Simulation summary

amorphous HfO2, Cl at the O position, mean value for the sites sampled by HSE06 (remark: this method failed its lab check; a learned potential made the glass; only 3 of 6 sites gave a value) → Anderson effective correlation energy U for the 0 charge state -0.08 eV